DFT results

According to DFT-r2SCAN, Cr2TbSi2 (space group I4/mmm) has an E_hull of 0.0 meV per atom, a D(E_F) of 0.42 per eV per atom, a γ_band of 4.95 mJ/(mol K²), a density of 6.23 g/cm³ and a net magnetic moment excluding 4f moments of 0.00 μB per formula unit.
At the r2SCAN+rVV10 level, Sc3ZrSb4 (space group Cmmm) shows an E_hull of 18 meV per atom, an atomization energy per atom of 4.76 eV atom⁻¹, a D(E_F) of 0.30 per eV per atom, a γ_band of 5.76 mJ/(mol K²), a density of 5.94 g/cm³ and a formation energy E_f calculated with spin–orbit coupling (SOC) of -1.040 eV atom⁻¹.
At the r2SCAN+U level, Fe3SrBa4O12 (space group Im-3m) shows an E_hull of 93 meV per atom, a D(E_F) of 0.38 per eV per atom, a γ_band of 18.0 mJ/(mol K²) and a density of 6.04 g/cm³.
According to DFT-r2SCAN, Al6Zn2La (space group P4/mmm) has an E_hull of 85 meV per atom, an atomization energy per atom of 3.35 eV atom⁻¹, a D(E_F) of 0.54 per eV per atom, a γ_band of 11.43 mJ/(mol K²) and a density of 4.38 g/cm³.